Simulation summary

GaIn2BP4 in Pmm2, #25 by DFT-PBEsol → computed VBM–CBM gap 0.42 eV
BaSrMnS3 in Pnma, at 300 K by r²SCAN+rVV10 → cubic anharmonic force as a percentage of the harmonic force at classical thermal displacements 19, percentage share of four-phonon interactions in the scattering of heat-conducting phonons 5, Wigner coherence term as a percentage of total κ_L 6